First-principles data

* B19 WIr [Pmma]: a learned potential, quasi-harmonic to first order, on a structure that the potential relaxed and DFT didn't mean linear thermal expansion at 300 K by a learned potential 5.6 10⁻⁶/K, mean linear thermal expansion from 300 to 1000 K by a learned potential 5.8 10⁻⁶/K, mean Grüneisen parameter at 300 K by a learned potential 2.19, thermal pressure coefficient at 300 K by a learned potential 5.88 MPa/K, thermal expansion along a at 300 K by a learned potential 7.1 10⁻⁶/K, thermal expansion along b at 300 K by a learned potential 4.0 10⁻⁶/K